1. ordered NbGa0.5Al1.5 (R-3m): BEEF-vdW (remark: without LO-TO splitting) highest zone-center phonon frequency 530 cm⁻¹
2. Ba2CeUO6 (C2/m): HSE06 sizes of the largest moments within atomic spheres (Ce) 0.94 μB, sizes of the largest moments within atomic spheres (U) 0.89 μB
3. holmium orthovanadate (I41/amd): r²SCAN bulk over shear modulus 2.63, longitudinal sound speed 6.13 km/s, transverse sound speed 3.08 km/s, mean sound speed 3.45 km/s, Debye temperature 436 K, minimum lattice thermal conductivity 1.2 W/(m K)
4. monoclinic TaAs2(20-1)/trigonal HfS2(0001) interface: r2SCAN+rVV10 with HSE06 band edges (remark: this method failed a lab check: a barrier's change between two metals on one substrate) electron barrier 0.377 eV, hole barrier 1.47 eV
5. Ag9Si2O8(NO3) (P1): HSE06 computed least direct gap 1.61 eV, computed band gap with spin-orbit coupling 1.50 eV
6. Li3SmSb2 (P-3m1), neutral Li vacancy, site 1a at 0 0 0, Li-rich: r²SCAN formation energy 1.13 eV
7. CaF2-type NiSi2(110)/tetragonal Cu2HgGeS4(001) stack: r2SCAN+rVV10 shortest distance across 2.33 Å, interface dipole -0.0807 eV
8. ε-Ni3N(10-11)/cubic GeTe(110) interface: r2SCAN+rVV10 with HSE06 band edges (remark: this method failed a lab check: a barrier's change between two metals on one substrate) electron barrier 0.38 eV, hole barrier -0.10 eV